| crystal | symmetry | theory | result |
|---|---|---|---|
| actinium copper plutonium oxide AcCuPuO6 | C2 | r2SCAN | unsigned on-site spin magnetic moment (Cu, w/ SOC) 0.64 μB; unsigned on-site spin magnetic moment (Pu, w/ SOC) 1.06 μB |
| thallium manganese titanium sulfide Tl2Mn2TiS6 | C2/m | r2SCAN | unsigned on-site spin magnetic moment (Mn, w/ SOC) 3.75 μB; unsigned on-site spin magnetic moment (Ti, w/ SOC) 0.21 μB; total spin moment (SOC included) 7.99 μB per formula unit |
| rubidium thallium plutonium chloride RbTlPuCl6 | Cc | r2SCAN+U | unsigned on-site spin magnetic moment (Pu, w/ SOC) 3.68 μB; total spin moment (SOC included) 3.86 μB per formula unit |
| MnPdPtIn | I-4m2 | r2SCAN | unsigned on-site spin magnetic moment (Mn, w/ SOC) 4.18 μB |
| sodium calcium plutonium chloride NaCaPuCl6 | P-31c | r2SCAN+rVV10 | unsigned on-site spin magnetic moment (Pu, w/ SOC) 4.55 μB; total spin moment (SOC included) 4.86 μB per formula unit |
| TiTa2Mn3 | P4/mmm | r2SCAN | unsigned on-site spin magnetic moment (Ti, w/ SOC) 0.26 μB; total spin moment (SOC included) 0.52 μB per formula unit |
| K3WCl2F6 | P-3m1 | r2SCAN+U | unsigned on-site spin magnetic moment (W, w/ SOC) 0.41 μB |
| intermetallic Mn2FeSn | Imm2 | r2SCAN | unsigned on-site spin magnetic moment (Fe, w/ SOC) 2.71 μB |
| Ba5Sb2AsO | Cmc2_1 | r2SCAN+rVV10 | unsigned on-site spin magnetic moment (As, w/ SOC) 0.24 μB |
| ScHf2TiP4 | P2/m | r2SCAN | unsigned on-site spin magnetic moment (Ti, w/ SOC) 0.47 μB |
| thallium nickel chromium sulfide TlNiCrS3 | P2_1/m | r2SCAN | unsigned on-site spin magnetic moment (Ni, w/ SOC) 1.09 μB; unsigned on-site spin magnetic moment (Cr, w/ SOC) 2.68 μB; unsigned on-site spin magnetic moment (S, w/ SOC) 0.16 μB; total spin moment (SOC included) 1.17 μB per formula unit |
| intermetallic Fe15Ir | Pm-3m | r2SCAN | unsigned on-site spin magnetic moment (Ir, w/ SOC) 0.65 μB; total spin moment (SOC included) 40.94 μB per formula unit |
| sodium plutonium tin selenide Na3Pu3SnSe8 | R-3m | r2SCAN+rVV10 | unsigned on-site spin magnetic moment (Pu, w/ SOC) 4.56 μB; total spin moment (SOC included) 14.19 μB per formula unit |
| thallium neptunium bromide TlNpBr5 | C2/c | r2SCAN+U | unsigned on-site spin magnetic moment (Np, w/ SOC) 2.82 μB; total spin moment (SOC included) 2.87 μB per formula unit |
| intermetallic RhPt2Cu | P4/mmm | r2SCAN | unsigned on-site spin magnetic moment (Rh, w/ SOC) 1.02 μB; unsigned on-site spin magnetic moment (Pt, w/ SOC) 0.32 μB; total spin moment (SOC included) 1.67 μB per formula unit |
| strontium manganese plutonium oxide SrMnPuO6 | P-31c | r2SCAN+U | unsigned on-site spin magnetic moment (Mn, w/ SOC) 2.59 μB; unsigned on-site spin magnetic moment (Pu, w/ SOC) 2.00 μB; total spin moment (SOC included) 4.89 μB per formula unit |